{"formula": "ZrTi2AuC", "sg": "P4/mmm", "xc": "r2SCAN meta-GGA", "unit-cell volume [Å³]": 78.75, "number of formula units Z": 1}
{"formula": "CaSn(CO3)2", "sg": "R-3", "xc": "HSE06 hybrid DFT", "unit-cell volume (hexagonal axes) [Å³]": 399.6, "number of formula units Z": 3}
{"formula": "Ga5Ge2", "sg": "Aea2", "xc": "r2SCAN meta-GGA", "unit-cell volume (56 atoms) [Å³]": 1330}
{"formula": "Hf3TaSn2", "sg": "P-3m1", "xc": "DFT (PBEsol)", "unit-cell volume [Å³]": 120.8, "number of formula units Z": 1}
{"formula": "FeScAlVN4", "sg": "Pc", "xc": "r2SCAN meta-GGA", "unit-cell volume [Å³]": 176.6, "number of atoms in the cell": 16}
{"formula": "KBaI2Br", "sg": "P4/mmm", "xc": "SevenNet-0 (machine-learned potential)", "unit-cell volume [Å³]": 275.7, "number of formula units Z": 1}
{"formula": "CdS", "sg": "P6_3mc", "xc": "Stillinger-Weber (force field)", "unit-cell volume (Z = 16) [Å³]": 794.7}
{"formula": "Hg2InNbF6", "sg": "P-31m", "xc": "r2SCAN+rVV10", "unit-cell volume [Å³]": 176.9, "number of formula units Z": 1}
{"formula": "HfTaNbWSi2", "sg": "Cm", "xc": "r2SCAN meta-GGA", "unit-cell volume (Z = 2) [Å³]": 194.3}
{"formula": "K2Se5", "sg": "C2/m", "xc": "r2SCAN+rVV10", "unit-cell volume [Å³]": 394.1, "number of atoms in the cell": 14}
{"formula": "MgSc2Sn2", "sg": "P4/mbm", "xc": "optPBE-vdW", "unit-cell volume [Å³]": 236.4, "number of atoms in the cell": 10}
{"formula": "PbSi2O5", "sg": "P2_1/c", "xc": "HSE06 hybrid DFT", "unit-cell volume [Å³]": 521.9, "number of atoms in the cell": 32}
{"formula": "HgS", "sg": "R3m", "xc": "SOGGA", "unit-cell volume (hexagonal axes) [Å³]": 453.4, "number of atoms in the cell": 18}
{"formula": "VP4O12", "sg": "C2/m", "xc": "r2SCAN+U", "unit-cell volume (68 atoms) [Å³]": 1074}
{"formula": "Ni3SO6", "sg": "R3", "xc": "DFT (PBE)", "remark": "not the ground state", "unit-cell volume (hexagonal axes) [Å³]": 285.5, "number of atoms in the cell": 30}
{"formula": "Ce2TeS2", "sg": "P-3m1", "xc": "r2SCAN+rVV10", "unit-cell volume (Z = 1) [Å³]": 145.9}